First-principles data

* CaAlO(BO3) (Ccc2, orthorhombic): DFT-r2SCAN unit-cell volume (Z = 8) 723.5 Å³, volume per atom 12.92 Å³
* Fe2MnSi (Fm-3m): r2SCANh cell volume V 190.6 Å³, number of formula units Z 4
* AsSeCl (C2/m): optB88-vdW cell volume V (12 atoms) 304.1 Å³
* ZrV4W (F-43m, cubic): GAM volume of the unit cell 369.5 Å³, number of atoms in the cell 24
* Ho2Mn2In (C2/c, monoclinic): DFT-PBE unit cell volume (20 atoms) 421.0 Å³
* CoIrAgCu (P3m1, trigonal): DFT-PBE unit-cell volume 56.12 Å³, number of formula units Z 1, volume per atom 14.03 Å³
* TaNb5N6 (P-6m2, hexagonal): DFT-PBEsol unit-cell volume 127.7 Å³, number of atoms in the cell 12, volume per atom 10.65 Å³
* beta-uranyl oxide: DFT (LDA) (remark: it relaxed far from the starting structure) unit cell volume 549.6 Å³, number of formula units Z 10
* Ba(N3)F (P63/mmc, hexagonal): DFT-HSE06 unit-cell volume 198.2 Å³, number of formula units Z 2
* Mn3Ir5 (Cmmm, orthorhombic): DFT-r2SCAN unit cell volume 220.3 Å³, number of formula units Z 2
* Zr2NbSb (P4/mmm, tetragonal): DFT-PBEsol volume of the conventional unit cell (4 atoms) 81.59 Å³, volume per atom 20.40 Å³
* RbK2SeF (Pna21, orthorhombic): DFT-r2SCAN unit cell volume 565.4 Å³, number of atoms in the cell 20
* strontium dihydroxide (Pnma, orthorhombic): r2SCAN+rVV10 cell volume 227.6 Å³, number of atoms in the cell 20, volume per atom 11.38 Å³
* BaSrLu2Se6 (Cm): DFT-PBEsol unit cell volume 597.9 Å³, number of formula units Z 2, volume per atom 29.90 Å³
* BiAlPAs (R3m, rhombohedral): SevenNet-l3i5 (machine-learned potential) conventional cell volume (hexagonal axes) 686.9 Å³, number of formula units Z 6
* PbBi2Po2S2 (R-3m): optB86b-vdW unit cell volume (hexagonal axes, Z = 3) 649.5 Å³
* TiSi3TaC5 (P3m1, trigonal): DFT-PBEsol unit cell volume (Z = 1) 116.3 Å³
* Cs2SrMgBi2 (P-4m2, tetragonal): DFT-r2SCAN volume of the conventional unit cell (6 atoms) 266.8 Å³
* scandium orthotantalate (P21212, orthorhombic): DFT-r2SCAN cell volume V 141.0 Å³, number of formula units Z 2
* NiZr2S4 (Pm, monoclinic): DFT-r2SCAN unit cell volume 135.9 Å³, number of atoms in the cell 7, volume per atom 19.41 Å³
* RbTiF4 (Imma, orthorhombic): DFT-r2SCAN unit cell volume 855.4 Å³, number of formula units Z 8
* Ra3Bi2O8 (R-3m, rhombohedral): DFT-r2SCAN volume of the unit cell (hexagonal axes) 764.8 Å³, number of formula units Z 3, volume per atom 19.61 Å³
* KCu6P2 (P4/mmm): DFT-r2SCAN unit cell volume (Z = 1) 146.7 Å³
* NbMo3Se8 (P-6m2, hexagonal): PBE+D3(BJ) unit cell volume (12 atoms) 240.7 Å³, volume per atom 20.06 Å³
* magnesium metatitanate (I4/mcm, tetragonal): rVV10 volume of the unit cell 215.1 Å³, number of atoms in the cell 20
* Zr3Pt2PdAlIn2 (Amm2, orthorhombic): DFT-HSE06 conventional cell volume (18 atoms) 338.5 Å³, volume per atom 18.81 Å³
* TaRuNi4 (F-43m, cubic): SevenNet-0 (machine-learned potential) unit-cell volume (24 atoms) 294.2 Å³, volume per atom 12.26 Å³
* HfPbSi4N8 (Pm): GFN1-xTB (tight binding) unit cell volume 180.1 Å³, number of atoms in the cell 14, volume per atom 12.86 Å³
* CoAs (Pnma): DFT-r2SCAN conventional cell volume (8 atoms) 105.6 Å³
* Cs2GeTeO6 (P-31c): r2SCAN+rVV10 volume of the unit cell 381.2 Å³, number of atoms in the cell 20
* InAl2AsSb2 (Cm): DFT-PBEsol unit cell volume (Z = 2) 342.2 Å³
* PbSrHf2O6 (Pmm2, orthorhombic): DFT-r2SCAN unit cell volume 141.7 Å³, number of atoms in the cell 10, volume per atom 14.17 Å³